Simulation summary

r2SCAN predicts that SrAl2(P2O7)2 (P-1) has a formation energy of -2.83 eV per atom.
r2SCAN predicts that BaNiAuSn$_2$ (P4/nmm) has a volume of 23.9 Å³ per atom.
r2SCAN predicts that YRh$_2$B$_2$C (I4/mmm) has a rms displacement along one axis at 298 K (Y) of 0.088 Å, a rms displacement along one axis at 298 K (Rh) of 0.065 Å, a rms displacement along one axis at 298 K (B) of 0.079 Å and a rms displacement along one axis at 298 K (C) of 0.080 Å.
EAM (force field) gives the (10-10) surface of Ta2W (P-3m1) (7.9 Å film) a surface energy of 2.57 J/m².
r2SCAN gives the (0001) surface of Li2NiPt3 (P-62m) a surface energy of 1.36 J/m².
r2SCAN+DMFT at 600 K with a fixed double counting, paramagnetic gives Y2NbPd9 (P4/mmm) a paramagnet's gap by DMFT of 0.0 eV.
r2SCAN gives NbMn$_2$Pt (P4/mmm) an interband ε2 (0.5 eV) of 19, an interband ε2 (0.75 eV) of 21, an interband ε2 (1 eV) of 29, an interband ε2 (1.25 eV) of 37, an interband ε2 (1.5 eV) of 37 and an interband ε2 (2 eV) of 29.
r2SCAN predicts that Cu$_2$CdSiSe$_3$S (Cm) has an energy above hull of 7 meV/atom, a cohesive energy of 3.52 eV/atom and a density of 5.18 g/cm³.